r2SCAN meta-GGA gives ZnSrKF6 (Imma) a nearest-neighbour bond length d(Zn–F) of 1.87 Å, a nearest-neighbour bond length d(Sr–F) of 2.37 Å and a nearest-neighbour bond length d(K–F) of 2.61 Å.
DFT (PBEsol) predicts that Ti3InN (Pm-3m) has a G-modulus of 31 GPa and a Young's modulus of 88 GPa.